Computed values

[HSE06] NaBa4CuO4(CO3)2 (space group I-42m): unit cell volume = 526.0 Å³, number of formula units Z = 2
[r2SCAN] Zr2Pd4ZnAl (space group P-3m1): unit cell volume (8 atoms) = 136.1 Å³